Simulation summary

NiAs-type CoAs / PBEsol / volume of the unit cell 52.90 Å³ / number of atoms in the cell 4 / volume per atom 13.23 Å³
RbAgSe in P4/nmm / r²SCAN+rVV10 / volume of the unit cell 164.6 Å³ / number of atoms in the cell 6 / volume per atom 27.44 Å³
SnNb2O5 in Pc / r²SCAN+rVV10 / volume of the unit cell (Z = 10) 1106 Å³
orthorhombic TiTaNbRu3 in Pmm2 / r²SCAN / volume of the unit cell 183.9 Å³ / number of atoms in the cell 12
orthorhombic Ti2CoAuGe2 in Pmn2_1 / MACE-MPA-0 (machine-learned potential) / volume of the unit cell 184.4 Å³ / number of atoms in the cell 12
orthorhombic Pt4Zn3Au in Fmm2 / SG4 / volume of the unit cell (Z = 4) 469.8 Å³ / volume per atom 14.68 Å³
monoclinic Mg3HgO4 in Cm / PBEsol / volume of the unit cell 420.5 Å³ / number of atoms in the cell 32 / volume per atom 13.14 Å³
HfTa2WO8 in P-1 / PET-OMat-S (machine-learned potential) (remark: doubtful: it relaxed to a cell whose proportions differ from the given one's by over 8%) / volume of the unit cell 149.4 Å³ / number of formula units Z 1
Li3VO4 in Cmcm / r²SCAN+U / volume of the unit cell (32 atoms) 348.2 Å³ / volume per atom 10.88 Å³
zinc-blende CdTe / r²SCAN+D3(BJ) / volume of the unit cell (8 atoms) 277.6 Å³ / volume per atom 34.69 Å³
Li6Sb4S9 in C2/m / PBEsol / volume of the unit cell 795.3 Å³ / number of atoms in the cell 38
monoclinic AsSe2 in P2_1 / r²SCAN+rVV10 / volume of the unit cell 615.1 Å³ / number of formula units Z 8
tetragonal NaGdGa6 in P4/mmm / r²SCAN+D3(BJ) / volume of the unit cell 148.1 Å³ / number of atoms in the cell 8 / volume per atom 18.51 Å³
Li7O2Cl3 in I4/mmm / r²SCAN / volume of the unit cell 297.0 Å³ / number of atoms in the cell 24
trigonal AlVO4 in P3_121 / r²SCAN / volume of the unit cell (Z = 3) 279.2 Å³
hexagonal Rb2Ba2SbP in P-6m2 / r²SCAN / volume of the unit cell 221.2 Å³ / number of formula units Z 1 / volume per atom 36.87 Å³
monoclinic Hf3Zr3Fe8In2 in Cm / HSEsol / volume of the unit cell (32 atoms) 471.0 Å³
rhombohedral Mg3Al2O6 in R3m / PET-MAD-S 1.6 (machine-learned potential) / volume of the unit cell (hexagonal axes) 344.9 Å³ / number of formula units Z 3
hexagonal CaAgBi in P6_3/mmc / rev-vdW-DF2 / volume of the unit cell 166.0 Å³ / number of formula units Z 2
La2Ir2Cu in Immm / PET-MAD-S 1.6 (machine-learned potential) / volume of the unit cell 209.2 Å³ / number of formula units Z 2
orthorhombic Ba2ZnO3 in Immm / r²SCAN0 / volume of the unit cell (12 atoms) 207.9 Å³ / volume per atom 17.33 Å³
tetragonal UAsS in P4/nmm / r²SCAN / volume of the unit cell 128.1 Å³ / number of atoms in the cell 6
rhombohedral Y3Pd2In7 in R-3m / r²SCAN / volume of the unit cell (hexagonal axes, 36 atoms) 835.4 Å³ / volume per atom 23.21 Å³
rhombohedral NaAgBr2 in R-3m / r²SCAN / volume of the unit cell (hexagonal axes, 12 atoms) 303.2 Å³ / volume per atom 25.27 Å³